DFT results

With rVV10, we obtain for orthorhombic CuS₂Cl (space group C222₁, orthorhombic) a highest zone-centre vibration of the computed cell of 615.9 cm⁻¹.